Computed values

Task: estimate the r2SCAN shifted to the HSE06 gap result for orthorhombic KNbB2O6 [Pmn21].
Answer: onset of direct absorption at 1 per μm 5.53 eV, computed onset above band gap 0.61 eV, onset of direct absorption at 10 per μm 5.84 eV, direct absorption at 589 nm 0.00 per μm and efficiency of an ideal solar cell 0.5 μm thick by direct absorption 0.0 %